Simulation summary

PBE predicts that MgGeO3 ilmenite has a conventional cell volume (hexagonal axes) of 308.2 Å³ and a number of atoms in the cell of 30. LDA gives orthorhombic PtNi2 (Cmcm) a conventional cell volume (12 atoms) of 141.1 Å³. r2SCAN+rVV10 gives orthorhombic TiTaO4 (Cmmm) a conventional cell volume (12 atoms) of 133.7 Å³ and a volume per atom of 11.14 Å³. HSE06 gives orthorhombic VWAs2 (Pmc21) a conventional cell volume (Z = 2) of 123.7 Å³. PBEsol predicts that tetragonal SrNaN (I4mm) has a conventional cell volume (6 atoms) of 103.1 Å³. HSE06 gives full-Heusler Co2FeGe a conventional cell volume of 186.9 Å³ and a number of atoms in the cell of 16. SevenNet-0 (machine-learned potential) gives hexagonal close-packed Sn a conventional cell volume of 55.93 Å³ and a number of atoms in the cell of 2. r2SCAN gives rhombohedral MgCr3VS8 (R3m) a conventional cell volume (hexagonal axes, Z = 3) of 733.2 Å³. RPBE predicts that corundum-type Ti2O3 (R-3c) has a conventional cell volume (hexagonal axes) of 323.4 Å³ and a number of formula units Z of 6. r2SCAN+rVV10 gives trigonal Zr2CO2 (P-3m1) a conventional cell volume of 948.0 Å³ and a number of formula units Z of 16. PBEsol gives tetragonal InAl2 (I4/mmm) a conventional cell volume (Z = 2) of 116.3 Å³ and a volume per atom of 19.39 Å³. PBE predicts that orthorhombic FeZrOF5 (Cmcm) has a conventional cell volume (32 atoms) of 538.6 Å³.